First-principles data

La4Sr2As3N2 [I4/mmm, tetragonal] by r2SCAN+rVV10 -> energy above hull (E_hull) 70 meV atom⁻¹, cohesive energy per atom 5.09 eV/atom, density of states at the Fermi level 0.24 per eV per atom, γ_band 6.2 mJ/(mol K²), density 5.55 g/cm3
Bi4ScYLa2 [P2/m, monoclinic] by r2SCAN+rVV10 -> energy above hull (E_hull) 25 meV atom⁻¹, cohesive energy per atom 4.53 eV/atom, density of states at the Fermi level 0.12 per eV per atom, γ_band 2.16 mJ/(mol K²), density 7.95 g/cm3, formation energy per atom including spin-orbit coupling -1.115 eV/atom
Zn6Ag3Pd [P21/m, monoclinic] by r²SCAN -> energy above hull (E_hull) 37 meV atom⁻¹, cohesive energy per atom 2.30 eV/atom, density of states at the Fermi level 0.25 per eV per atom, γ_band 6.0 mJ/(mol K²), density 9.13 g/cm3
PtPdNiCo [I-4m2, tetragonal] by r²SCAN -> energy above hull (E_hull) 25 meV atom⁻¹, cohesive energy per atom 4.86 eV/atom, density of states at the Fermi level 0.74 per eV per atom, γ_band 7.00 mJ/(mol K²), density 13.16 g/cm3, formation energy per atom including spin-orbit coupling -0.064 eV/atom